DFT results

compound & symmetry & method & formation energy per atom [eV atom⁻¹] \\
\hline
ZrGeTe & P4/nmm & r²SCAN & -0.89 \\
La2Mg3Cu9 & C222 & r²SCAN & -0.13 \\
Sr$_2$La$_2$CuMnO$_8$ & P4/mmm & r2SCAN+U & -2.81 \\
CuSn2 & Fm-3m & MS2 & -0.03 \\